Calculated properties

[r2SCAN+U] Ca2CrTa2O8 in P-1: average Ca Bader charge = 1.59 e, average Cr Bader charge = 1.52 e, average Ta Bader charge = 2.96 e, average O Bader charge = -1.33 e
[r2SCAN+rVV10] Tl2SrPuS4 in P2/m: average Tl Bader charge = 0.60 e, average Sr Bader charge = 1.51 e, average Pu Bader charge = 1.94 e, average S Bader charge = -1.17 e
[DFT-r2SCAN] Rb3La(PO4)2 in P-3m1: average Rb Bader charge = 0.88 e, average La Bader charge = 2.27 e, average P Bader charge = 3.85 e, average O Bader charge = -1.58 e
[r2SCAN+rVV10] Bi2Ge2Se5 in P-3m1: average Bi Bader charge = 1.07 e, average Ge Bader charge = 0.74 e, average Se Bader charge = -0.72 e
[r2SCAN+rVV10] C14H18CuIN4S2 in C2/c: average N Bader charge = -1.30 e, average H Bader charge = 0.06 e, average Cu Bader charge = 0.61 e, average C Bader charge = 0.28 e, average S Bader charge = 0.09 e, average I Bader charge = -0.59 e
[DFT-r2SCAN] Hf4BC2 in Cmcm: average Hf Bader charge = 1.63 e, average B Bader charge = -2.10 e, average C Bader charge = -2.22 e
[DFT-r2SCAN] Sc8RuZn2 in C2/m: average Sc Bader charge = 1.18 e, average Ru Bader charge = -4.03 e, average Zn Bader charge = -2.72 e
[DFT-r2SCAN] CaIn3Sn in Cmcm: average Ca Bader charge = 1.36 e, average In Bader charge = -0.17 e, average Sn Bader charge = -0.86 e
[r2SCAN+rVV10] K5InI6 in C2/m: average K Bader charge = 0.83 e, average In Bader charge = 0.64 e, average I Bader charge = -0.79 e
[r2SCAN+rVV10] BiSCl in Pnma: average Bi Bader charge = 1.50 e, average S Bader charge = -0.86 e, average Cl Bader charge = -0.65 e
[DFT-r2SCAN] Ca2Ru12P7 in P-6: average Ca Bader charge = 1.38 e, average Ru Bader charge = -0.04 e, average P Bader charge = -0.33 e
[DFT-r2SCAN] SrCuGaAl in R3m: average Sr Bader charge = 1.34 e, average Cu Bader charge = -1.35 e, average Ga Bader charge = -0.91 e, average Al Bader charge = 0.92 e
[DFT-r2SCAN] MnCr2Se3S in Cm: average Mn Bader charge = 1.20 e, average Cr Bader charge = 1.29 e, average Se Bader charge = -0.92 e, average S Bader charge = -1.02 e
[r2SCAN+rVV10] C12H21NO in P2_1: average C Bader charge = 0.11 e, average H Bader charge = 0.04 e, average O Bader charge = -1.20 e, average N Bader charge = -1.05 e
[DFT-r2SCAN] CuInHfSeS2 in Cmcm: average Cu Bader charge = 0.39 e, average In Bader charge = 0.74 e, average Hf Bader charge = 2.16 e, average Se Bader charge = -1.01 e, average S Bader charge = -1.14 e
[DFT-r2SCAN] La3Y2NpN6 in C2/m: average La Bader charge = 1.69 e, average Y Bader charge = 1.95 e, average Np Bader charge = 2.06 e, average N Bader charge = -1.84 e
[r2SCAN+U] Ba4SrMn2O9 in P321: average Ba Bader charge = 1.56 e, average Sr Bader charge = 1.52 e, average Mn Bader charge = 1.92 e, average O Bader charge = -1.29 e
[r2SCAN+rVV10] SnN2F2 in Cm: average Sn Bader charge = 1.61 e, average N Bader charge = -0.01 e, average F Bader charge = -0.80 e
[DFT-r2SCAN] CaB2C6 in Fmm2: average Ca Bader charge = 1.54 e, average B Bader charge = 1.99 e, average C Bader charge = -0.92 e
[DFT-r2SCAN] Zr12TiAl3 in P4/mmm: average Zr Bader charge = 0.30 e, average Ti Bader charge = 0.17 e, average Al Bader charge = -1.27 e
[r2SCAN+rVV10] Ge3As2Te6 in R3m: average Ge Bader charge = 0.35 e, average As Bader charge = 0.14 e, average Te Bader charge = -0.22 e
[DFT-r2SCAN] Zr5Si2As2 in Cmce: average Zr Bader charge = 1.36 e, average Si Bader charge = -1.68 e, average As Bader charge = -1.71 e
[DFT-r2SCAN] Ca2(O2)F5 in Cmmm: average Ca Bader charge = 1.68 e, average O Bader charge = 0.24 e, average F Bader charge = -0.77 e
[DFT-r2SCAN] Sr3Ga2HfO8 in P-3m1: average Sr Bader charge = 1.63 e, average Ga Bader charge = 1.89 e, average Hf Bader charge = 2.68 e, average O Bader charge = -1.42 e
[r2SCAN+rVV10] GaSb in P4_2/mnm: average Ga Bader charge = 0.38 e, average Sb Bader charge = -0.38 e
[DFT-r2SCAN] Pr3Cu4Sn4 in Immm: average Pr Bader charge = 1.44 e, average Cu Bader charge = -0.33 e, average Sn Bader charge = -0.76 e
[DFT-r2SCAN] SrLa3Au4 in P4/mmm: average Sr Bader charge = 1.35 e, average La Bader charge = 1.50 e, average Au Bader charge = -1.46 e
[r2SCAN+rVV10] Fe3GeTe2 in P63/mmc: average Fe Bader charge = 0.30 e, average Ge Bader charge = -0.17 e, average Te Bader charge = -0.37 e
[r2SCAN+rVV10] K8H3Br4Cl in R-3m: average K Bader charge = 0.82 e, average H Bader charge = -0.79 e, average Br Bader charge = -0.83 e, average Cl Bader charge = -0.85 e
[DFT-r2SCAN] Ba2Pd3Zn5 in Ibam: average Ba Bader charge = 1.26 e, average Pd Bader charge = -0.87 e, average Zn Bader charge = 0.02 e
[DFT-r2SCAN] Sr2P2TeO9 in P-1: average Sr Bader charge = 1.71 e, average P Bader charge = 3.86 e, average Te Bader charge = 2.49 e, average O Bader charge = -1.51 e
[DFT-r2SCAN] BaYGa in P4/nmm: average Ba Bader charge = 1.05 e, average Y Bader charge = 1.42 e, average Ga Bader charge = -2.47 e